Calculated properties

At the DFT (r2SCAN) level, TiNbCN [Pmma, no. 51] shows a phonon-limited resistivity at 300 K of 33 μΩ cm.
According to DFT-PBEsol, β1-NdMg3 has a phonon-limited resistivity at 300 K of 20 μΩ cm.
According to DFT (r2SCAN), HfTi2N3 [Immm, no. 71] has a phonon-limited resistivity at 300 K of 23 μΩ cm.
At the DFT (r2SCAN) level, MoTa2W3 [P2/m] shows a phonon-limited resistivity at 300 K of 5 μΩ cm.
According to DFT-PBEsol, Be2V [P63/mmc, no. 194] (at the lattice parameters of Be2Mo) has a phonon-limited resistivity at 300 K of 39 μΩ cm.
According to DFT-PBEsol, Mo3IrPt2 [P4/mmm] has a phonon-limited resistivity at 300 K of 24 μΩ cm.
At the DFT-PBEsol level, Ti2CO [I41/amd] shows a phonon-limited resistivity at 300 K of 18 μΩ cm.
According to DFT (r2SCAN), AgAl4 [C2/m, no. 12] has a phonon-limited resistivity at 300 K of 6 μΩ cm.